Task: estimate the vdW-DF-C09 result for AlIn3As4 (P-43m).
Answer: conventional cell volume 218.4 Å³ and number of formula units Z 1